Simulation summary

When Cu2C2N2SeS (No. 6) is calculated with GGA-PBEsol, the unit cell volume (8 atoms) is 142.6 Å³.